1. YZn₂ in Imma: DFT (r2SCAN) electrons per atom (filled shells, Y 4d) 2.6, band centre from the Fermi level (filled shells, Y 4d) -1.87 eV, electrons per atom (filled shells, Zn 3d) 9.9, band centre from the Fermi level (filled shells, Zn 3d) -7.22 eV
2. Ca₂SnS₄ in Pbam, (100) face, 7.0 Å thick film: PET-OMat-S (machine-learned potential) surface energy 0.79 J/m2
3. Ca₂Ir₃Ga in R-3m: DFT (r2SCAN) quadrupole coupling size (Ga) 34.1 MHz, highest NQR line (Ga) 17.1 MHz
4. Cr₅Al in Cmmm: DFT (r2SCAN) (remark: may be wrong, to judge by measurements) Neel temperature 3260 K, mean field temperature 4490 K, Curie Weiss temperature -5080 K, magnon bandwidth 951 meV, fastest magnon speed 190 km/s
5. ZnBeTe₂ in Pmn2₁, Zn on the Te site, 2a site (0, 0.1, 0.38), most favorable growth conditions for the defect: r²SCAN+rVV10 with HSE06 band edges formation energy with Fermi level at valence band top (charge +2) 1.86 eV, formation energy with Fermi level at valence band top (charge +1) 2.24 eV, formation energy with Fermi level at valence band top (charge 0) 2.95 eV, formation energy with Fermi level at valence band top (charge -1) 4.16 eV, formation energy with Fermi level at valence band top (charge -2) 6.05 eV, formation energy with Fermi level at valence band top (charge -3) 8.84 eV
6. AgSn4Te5 in I4/mmm: r²SCAN+rVV10 resistivity times mean free path along worst axis 29.4 ×10⁻¹⁶ Ω m²
7. La₄N₂Te₂Se in C2/m, at 600 kelvin: r²SCAN+rVV10 lattice thermal conductivity 1.5 W/(m K), isotopically pure lattice thermal conductivity 1.5 W/(m K), lattice thermal conductivity in 100 nm grains 1.3 W/(m K), lattice thermal diffusivity 0.99 mm²/s, isochoric heat capacity 1.48 MJ/(m³ K), heat capacity weighted anharmonic linewidth percent of frequency 3.2
8. delafossite CuRhO₂ in R-3m: r²SCAN shifted to the HSE06 gap calculated onset above band gap 0.76 eV, onset of direct absorption at 10 per μm 3.12 eV, direct absorption at 589 nm 0.00 per μm, efficiency of an ideal solar cell 0.5 μm thick by direct absorption 3.1 %
9. K₂SmMoO₄(PO₄) in Ibca: DFT (r2SCAN) (remark: 4f levels left out) energy above hull 0.0 meV/atom, density 3.76 g/cm³
10. Mg₂Ta₂O₇ in P2₁/c: DFT (r2SCAN) shear modulus 75 GPa, Young's modulus 191 GPa
11. SrNi2As2 in I4/mmm: DFT (r2SCAN) bulk modulus 66 GPa
12. TiTaMoCo in P4mm: DFT (r2SCAN) sizes of spin moments (with spin-orbit coupling, Ti) 0.18 μB, sizes of spin moments (with spin-orbit coupling, Co) 1.33 μB
13. LiCeZnAs2 in P3m1: hybrid DFT (HSE06) calculated least direct gap 1.30 eV
14. LaV₃O₉ in P2₁/m, N dopant on an O site, crystallographic site 4f, (x, y, z) = (0.39, 0.59, 0.56): hybrid DFT (HSE06) (remark: further charges may be stable) transition level above valence band (+3/+2) 1.64 eV, transition level below conduction band (+3/+2) 2.56 eV, transition level above valence band (+2/+1) 1.72 eV, transition level below conduction band (+2/+1) 2.48 eV, transition level above valence band (+1/-1) 2.12 eV, transition level below conduction band (+1/-1) 2.08 eV
15. Cd₂CoNpO₆ in P2₁/c: r²SCAN+U energy above hull 28 meV/atom, density 8.30 g/cm³
16. K3B6O10Br in R3m: DFT (r2SCAN) electron Frohlich coupling 2.40, electron polaron binding 154 meV, electron polaron mass 0.82 m_e, hole Frohlich coupling 13.5, mean longitudinal polar phonon 62 meV
17. ScNi₃Zn₉ in C2/m: DFT (r2SCAN) field gradient Vzz (Sc) 1.65 ×10²¹ V/m², field gradient's asymmetry (Sc) 0.65, quadrupole coupling size (Sc) 8.80 MHz, highest NQR line (Sc) 1.80 MHz
18. KSr₂TiCl₈ in P2/m: hybrid DFT (HSE06) calculated least direct gap 2.80 eV
19. BaMo₄O₈(PO₄)₂ in I-42m, Y dopant on a Ba site: r²SCAN with HSE06 band edges (remark: further charges may be stable) zero phonon line (hole capture at charge 0) 1.64 eV, relaxation energy (hole capture at charge 0) 0.72 eV, mean phonon energy (hole capture at charge 0) 87 meV, lower bound on the Huang Rhys factor (hole capture at charge 0) 8.3, classical barrier to nonradiative capture (hole capture at charge 0) 0.29 eV, emission peak if radiative (hole capture at charge 0) 0.92 eV
20. Li2Pt2In in R-3m, (0001) surface: the study of adsorption in HSE06+D4 (starting from r²SCAN+rVV10's structures) adsorption energy of O by HSE06+D4 0.36 eV, adsorption energy of CO by HSE06+D4 -1.73 eV, adsorption energy of O less that of CO by HSE06+D4 2.08 eV
21. W2VO6 in P42/mnm: DFT (r2SCAN) energy of formation -2.31 eV/atom
22. CeNiAl4 in Cmcm, (010) surface, ending in 2 Al over Al: DFT (r2SCAN) work function 4.20 eV
23. RbLi₂Ga₂(BO₃)₃ in P2/c, at 300 kelvin: DFT (r2SCAN) median lifetime (heat carriers along the best direction) 5.8 ps
24. YRh₄B in P6/mmm: DFT (r2SCAN) permittivity at 633 nm (ε1) -7.2, permittivity at 633 nm (ε2) 24
25. Ba₅Nb₂O₉(O₂) in C2/c: r²SCAN + spin-orbit coupling r2SCAN gap with the coupling 3.15 eV
26. C₁₆H₈Cl₂Cu₂N₄O₂ in P-1, electrons: r²SCAN + spin-orbit coupling (remark: The undoped crystal's own electrons and holes change the coefficient by 10 μV/K or more up to 10¹⁹ per cm³ at 300 K, up to 10²⁰ at 600 K and up to 10²¹ at 900 K, and the second set's often at heavier doping and lower temperature too. Those values, of which some even have their sign reversed, hang on the gap, and on giving electrons and holes the same relaxation time. r2SCAN usually makes a gap too narrow. HSE06 gives these bands a gap of 0.80 eV; The electrons are so heavy that they may hop rather than move in bands, which the calculation assumes) highest power factor over relaxation time (300 K) 2.7 ×10¹⁰ W/(m K² s), highest power factor over relaxation time (600 K) 1.6 ×10¹⁰ W/(m K² s), highest power factor over relaxation time (900 K) 0.063 ×10¹⁰ W/(m K² s)
27. HgZnS2 in Pna21, +2% biaxial strain in the (001) plane: DD-r²SCANH calculated band gap 1.93 eV
28. U₂Nb in P6/mmm: PET-OMat-S (machine-learned potential) energy of formation 0.06 eV/atom
29. pyrochlore Y₂Pt₂O₇: DFT (r2SCAN) electron Frohlich coupling 1.73, electron polaron binding 80 meV, electron polaron mass 1.7 m_e, hole Frohlich coupling 2.03, hole polaron binding 94 meV, hole polaron mass 2.4 m_e
30. Al₅Ga₃N₈ in C222, uniaxially strained by -1.5% along [100]: DFT (PBEsol) mean electron mass 0.33 m_e
31. Cs₂VOF₄·H₂O in C2/c: hybrid DFT (HSE06) calculated band gap 4.18 eV
32. SrSbTe₂F in P4/nmm: r²SCAN+rVV10 density 5.69 g/cm³